DFT results

Calculations on Se2Zr3 (I4/mmm) with DFT-LDA yield a minimum optical phonon frequency ω_min at the Γ point (imaginary modes negative) of 84.39 cm-1.
Calculations on Ag2F5 (C2/m) with r²SCAN yield a shear modulus of 11.9 GPa, an E-modulus of 31.7 GPa, a Poisson ratio of 0.33, a mass per unit volume of 5.19 g/cm^3, a bulk modulus −V(∂P/∂V) of 28.2 GPa and a universal anisotropy index (5G_V/G_R + K_V/K_R − 6) of 13.
Calculations on a-BN:H (46 at.% B, 46 at.% N and 8 at.% H, mass density 2.975 g cm⁻³) with r2SCAN+rVV10 (remark: a learned potential made the glass; the glass is under strong stress; this method failed its lab check; its conductivities tend to be low) yield a κ at room temperature in the Allen-Feldman model of 2.05 W m⁻¹ K⁻¹ and a thermal diffusivity α at room temperature of 0.861 mm²/s.
With DD-RSH-CAM, we obtain for interstitial Mg in alpha-GeTe (R3m) (remark: further charges may be stable) a transition level ε(+/2+) measured from the VBM of 0.56 eV, a transition level ε(+/2+) measured down from the CBM of 0.00 eV, a transition level ε(0/+) measured from the VBM of 0.56 eV and a transition level ε(0/+) measured down from the CBM of 0.00 eV.